Computed values

hexagonal CLa5Pb3 (space group P6_3/mcm) | r2SCAN meta-GGA | total magnetic moment per formula unit: 1.10 μB
rhombohedral Cu6MnPd12 (space group R-3) | r2SCAN meta-GGA | magnetic moment: 0.00 μB per formula unit
tetragonal AlCu2GaS4 (space group I-42m) | r2SCAN meta-GGA | magnetic moment: 0.00 μB/formula unit
Ni3AgAs3 (space group Imma) | r²SCAN+rVV10 | total spin moment: 0.00 μB/formula unit
rhombohedral O10Pa4Pu (space group R-3m) | r2SCAN meta-GGA | total magnetic moment per formula unit: 8.00 μB
orthorhombic PbPtSe (space group Pca2_1) | vdW-DF3-opt2 | M_tot per f.u.: 0.00 μ_B
triclinic Ba7CuF48Ir8 (space group P1) | r2SCAN meta-GGA (remark: the magnetic order is undecided) | net moment: 9.00 μB/formula unit
hexagonal IrRu (space group P-6m2) | r2SCAN meta-GGA | magnetic moment: 0.00 μB/formula unit
Fe5Ge3 (space group Im-3m) | HSE06 hybrid DFT (remark: another spin order may be lower) | net moment: 11.83 μB/formula unit
C14H12MnN6O6 (space group P21/c) | r²SCAN+rVV10 | total spin moment: 5.00 μB/formula unit
MnFeNi2 (space group I-4m2) | DFT (PBEsol) (remark: another spin order may be lower) | total magnetic moment: 7.31 μB per formula unit
trigonal Au2CsPuSb2 (space group P-3m1) | r²SCAN+rVV10 | magnetic moment: 0.00 μB per formula unit
tetragonal AlHgIn3Mg5 (space group P4mm) | r2SCAN meta-GGA | total spin moment: 0.00 μB per formula unit
orthorhombic BCoNi (space group Ima2) | r2SCAN meta-GGA (remark: other calculations of this phase find no net moment) | net magnetisation: 1.46 μB per formula unit
orthorhombic CuHfNaS3 (space group Cmcm) | r2SCAN meta-GGA | total spin moment per formula unit: 0.00 μB
AgAsS (space group Pnma) | HSE06 hybrid DFT | M_tot per f.u.: 0.00 μ_B